YScTe (P4/nmm), (100) surface, 6.3 Å film by DFT-HSE06 => work function 3.37 eV
Cd1 Mg1 Se2 (R3m, #160), Se-site N (NSe), at (0, 0, 0.37), Wyckoff 3a by DFT-HSE06 (remark: further charges may be stable) => (3+/+) charge transition level above the VBM 0.09 eV, (3+/+) charge transition level below the CBM 2.22 eV, (+/0) charge transition level above the VBM 0.23 eV, donor ionization energy (+/0) 2.08 eV, acceptor ionization energy (0/-) 0.40 eV, (0/-) charge transition level below the CBM 1.91 eV
Ir(111) on top of CeO$_2$(111) by r²SCAN+rVV10 (remark: this method failed a lab check: a work of adhesion's change between two substrates) => interfacial cleavage energy 1.72 J/m², work of adhesion W$_{ad}$ (at most 2γ_metal) 1.72 J/m², equilibrium wetting angle θ$_{eq}$ 114 deg
Cs1 K1 P2 (P2$_1$2$_1$2$_1$, #19) by r²SCAN+rVV10 => formation energy -0.56 eV per atom
(Br5)(AsF6) (C2/c) by DFT-HSE06 => theoretical smallest direct band-gap energy E$_g$,dir 2.72 eV, theoretical band gap with SOC 2.67 eV
Al2 Ga1 In1 N4 (I$\bar{4}$2m, #121), neutral In-site vacancy (VIn), supercell size: 40 atoms, reference: pure elements by AM05 (remark: doubtful: it includes the strain energy of another functional's geometry) => defect formation energy 6.11 eV
As2 Be1 Mg1 P2 Sn2 (P1, #1), (001) biaxial strain, ε$_∥$ = +3%, ε$_⊥$ = 0 by DFT-HSE06 => theoretical band-gap energy 1.32 eV
Al1 Ir1 Mn6 (Amm2, #38) by DFT-r2SCAN => magnetization M 0.94 μB per atom
Ge1 In2 Li2 Se6 (Cc, #9) by r²SCAN+rVV10 and r²SCAN (remark: signs depend on the cell's orientation) => piezoelectric tensor component e$_{31}$ 0.05 C/m², piezoelectric tensor component e$_{32}$ 0.07 C/m², piezoelectric tensor component e$_{33}$ -0.22 C/m², piezoelectric tensor component e$_{35}$ -0.02 C/m²
Ni1 O6 Ta2 (Pbcn, #60) by DFT-HSE06 => theoretical band-gap energy 4.67 eV
t-ZrO$_2$, Zr-site Rh (RhZr) by DFT-HSE06 (remark: further charges may be stable) => zero-phonon transition energy for electron capture by the q = 0 defect 3.28 eV, Franck–Condon shift for electron capture at charge 0 0.90 eV, average phonon energy for electron capture in charge state 0 78 meV, lower bound on the electron–phonon coupling strength (Huang–Rhys S) for electron capture at defect charge 0 11.6, classical activation energy for non-radiative electron capture by a centre of charge 0 1.57 eV, peak photon energy emitted if electron capture by the 0 charge state is radiative 2.38 eV
PrNiO3 (Pnma) by DFT-r2SCAN => avg. spin mag. moment per Ni (own + induced) 1 Bohr magnetons
Ag1 La2 Mg4 Rh1 (Amm2, #38) by DFT-r2SCAN => plasma frequency along the a axis 2.8 eV, Drude plasma frequency along b 3.9 eV, ħω_p,c 2.0 eV
Cl6 Ir1 K1 Na2 (R3, #146) by DFT-HSE06 => theoretical smallest direct band-gap energy E$_g$,dir 3.81 eV, theoretical band gap with SOC 3.64 eV, theoretical lowest direct energy gap with spin–orbit effects 3.65 eV
Ca2 Cd1 P1 Sb1 (Cmc2$_1$, #36) by DFT-r2SCAN => theoretical band-gap energy 1.13 eV
Cu2RuO5 (I4mm) by r²SCAN+U+rVV10 => magnetization M 0.00 μB per atom
CdS (R3m), electrons by r²SCAN with spin–orbit coupling => thermoelectric power (TEP) at 300 K with doping of 1e+18 per cubic centimetre -264 μV K⁻¹, thermoelectric power (TEP) at 300 K with doping of 1e+19 per cubic centimetre -100 μV K⁻¹, thermoelectric power (TEP) at 300 K with doping of 1e+20 per cubic centimetre -29 μV K⁻¹
Cl4 Hg1 Rb2 (P2$_1$/m, #11) by r²SCAN+rVV10 => convex hull distance ΔE$_{hull}$ 37 meV/atom, energy of cohesion 2.77 eV per atom, density ρ 3.81 g/cm³, heat of formation with spin-orbit effects included -1.675 eV per atom
beta-Al$_2$TiO$_5$ by DFT-r2SCAN => wavenumber of the most intense infrared band 578 cm⁻¹, infrared intensity I$_{IR}$ of the strongest IR-active phonon 2301 km/mol, ΣI_IR 8660 km/mol, frequency of the highest polar LO mode 957 cm⁻¹
Ge1 Ir1 Sn2 Sr1 (I4mm, #107) by DFT-r2SCAN => stiffness coefficient c$_{11}$ 122 GPa, stiffness coefficient c$_{12}$ 44.2 GPa, stiffness coefficient c$_{13}$ 59.1 GPa, stiffness coefficient c$_{33}$ 127 GPa, stiffness coefficient c$_{44}$ 31.1 GPa, stiffness coefficient c$_{66}$ 33.6 GPa
Ge5 Ni2 Pt3 Ti5 (C2, #5), 15 GPa by DFT-HSE06 => length of lattice vector a 12.64 angstrom, b 5.656 angstrom, c lattice constant 8.929 angstrom, density ρ 9.542 g/cm³, mean distance to the closest neighbouring atom 2.408 angstrom, minimum first-shell coordination distance d$_{min}$ of Ni 2.381 angstrom
Ga7 N8 Sc1 (Cm, #8) by DFT-r2SCAN (remark: signs depend on the cell's orientation) => ionic Pockels tensor component r$_{42}$^ion -0.31 pm/V, ionic Pockels tensor component r$_{23}$^ion -0.31 pm/V, ionic Pockels tensor component r$_{33}$^ion 0.32 pm/V, ionic Pockels tensor component r$_{53}$^ion -0.22 pm/V, ionic Pockels tensor component r$_{62}$^ion -0.22 pm/V, ionic Pockels tensor component r$_{31}$^ion -0.35 pm/V
Si$_{0.733}$Ir$_{0.267}$C (F$\bar{4}$3m, #216), random substitutional alloy by DFT-r2SCAN => enthalpy of mixing 213.1 meV/atom, regular-solution interaction parameter 2.180 eV per shared site, spin magnetisation per atom 0.00 μB per atom, density ρ 6.36 g/cm³, departure of the cell volume from Vegard's law (positive if larger) 1.3 %
O6 Sn2 Ti1 (P4$_2$/mnm, #136), gap: G0W0, wavelength: 589, thickness: 500 by r²SCAN with independent particles and G0W0's gap, where absorption reaches 1 per μm (remark: 0.87 eV above the gap) => absorption onset (α = 1 μm⁻¹) 4.82 eV